DFT results

With r2SCAN, we obtain for BRe3 (space group Cmcm) (remark: from a calculation that gave no moduli) an elastic constant C11 of 622 GPa, an elastic constant C12 of 282 GPa, an elastic constant C13 of 279 GPa, an elastic constant C33 of 594 GPa, an elastic constant C44 of -21.8 GPa and an elastic constant C66 of 243 GPa.
Calculations on BaCdFSb (space group P4/nmm) (at T = 300 K) with r2SCAN+rVV10 yield a lattice thermal conductivity of 2.5 W/(m K), an isotopically pure lattice thermal conductivity of 2.5 W/(m K), a lattice thermal conductivity in 100 nm grains of 1.7 W/(m K), a lattice thermal diffusivity of 1.6 mm²/s, an isochoric heat capacity of 1.57 MJ/(m³ K) and a heat capacity weighted anharmonic linewidth percent of frequency of 2.8.
With r2SCAN, we obtain for AgBa2In4Pd3 (space group P-4m2) a volume of 25.2 Å³ per atom.
With r2SCAN, we obtain for Nb2RhZr2 (space group I4/mmm) a unscreened plasma energy of free electrons of 4.61 eV, a least unscreened plasma energy over polarisations of 3.06 eV, a lowest plasmon of 10.98 eV, a plasmonic quality −ε1/ε2 at 633 nm of 0.23, a sunlight absorbed by an opaque piece of 35 % and a daylight through a 10 nm film of 18 %.
With r2SCAN+rVV10, we obtain for hexagonal Sr(10-11) grown on tetragonal Nb3Si2(100), fit 3 a work of separation of 1.77 J/m², a shortest distance across of 3.02 Å and a contact potential of -0.818 eV.
With r2SCAN, we obtain for N8O4RbZr10 (space group P2_1/m) a bulk modulus of 127 GPa.
Calculations on the (001) surface of Zn2SeS (space group P-4m2) (ending in half a plane of Zn over Se, from the bulk band edges) with HSE06 yield a surface electron affinity of 3.23 eV.
Calculations on the (11-22) facet of Al6Pt4Sm (space group P-6m2) with r2SCAN yield a surface energy of 1.59 J/m².
Calculations on O7Se2Tb2 (space group P4_2/ncm) with r2SCAN yield a rms displacement along one axis at 298 K (Tb) of 0.070 Å, a rms displacement along one axis at 298 K (Se) of 0.072 Å and a rms displacement along one axis at 298 K (O) of 0.090 Å.
With PBEsol, we obtain for the (20-21) facet of D019 Ir3W (space group P6_3/mmc) a surface energy of 3.37 J/m².
Calculations on RuAl(110)/HfGeO4(001) with r2SCAN+rVV10 (remark: this method failed its lab check) yield a work of separation of 1.42 J/m², a work of adhesion (at most twice the metal's surface energy) of 1.42 J/m² and a contact angle of 118 degrees.
Calculations on IrNiY2 (space group Fm-3m) with r2SCAN yield a plasma frequency of 5.43 eV, a rms Fermi velocity of 6.37 ×10⁵ m/s and a resistivity times mean free path of 10.9 ×10⁻¹⁶ Ω m².
With r2SCAN+rVV10, we obtain for AgRbS3U (space group Cmcm) a largest spin moment within a sphere of 1.94 μB, a mean spin splitting in the top 1 eV of filled states of 0.089 eV and a mean spin splitting in the bottom 1 eV of empty states of 0.15 eV.
With HSE06, we obtain for a pair made of an Al substitutional on Si and an Al substitutional on Si in α-quartz silica a binding energy (positive if they attract) (Fermi level at mid-gap) of -1.37 eV and a binding energy (positive if they attract) (Fermi level at the conduction band's bottom) of -1.37 eV.
With r2SCAN+rVV10 shifted to the HSE06 gap, we obtain for BrPoSb (space group P3m1) a refractive index at 589 nm (across c) of 5.07 and a refractive index at 589 nm (along c) of 4.19.
Calculations on BiF7Sr (space group P2_1/m) (at T = 300 K) with r2SCAN yield a frequency below which heat is carried (50%) of 53 cm-1 and a frequency below which heat is carried (90%) of 279 cm-1.
With HSE06, we obtain for MgBeS2 (space group Pna21) a formation energy of -1.34 eV per atom.
With r2SCAN+U and HSE06, we obtain for Br4Li2Mn (space group Cmmm) a highest polar longitudinal frequency of 315 cm-1.
Calculations on SSiTe (space group P2_1/c) with r2SCAN+rVV10 yield an electron effective mass of 0.70 electron masses.
With LDA, we obtain for Ni2PdRu (space group P4/mmm) a density of states within about 0.2 eV of the Fermi level of 1.647 states/eV per atom and a mean Fermi velocity of 2.700 10⁵ m/s.
With r2SCAN+D3(BJ)-ATM+SOC, we obtain for BBaCuSe3 (space group C2/m) a hole mass (harmonic mean over directions) of 0.717 m_e.
Calculations on NiVO4 (space group Imma) with r2SCAN+U yield an energy above hull of 128 meV/atom and a density of 4.86 g/cm³.
With r2SCAN+rVV10, we obtain for AuBiSrTe3 (space group P2_1/m) a mean Bader charge (Sr) of 1.48 e, a mean Bader charge (Bi) of 0.89 e, a mean Bader charge (Au) of -0.33 e and a mean Bader charge (Te) of -0.68 e.
Calculations on CoGeTa4 (space group P4/mcc) with r2SCAN yield a density of 14.66 g/cm³, an energy above competing phases of 32 meV/atom, a cohesive energy of 7.04 eV/atom and a states at Fermi level of 0.59 per eV per atom.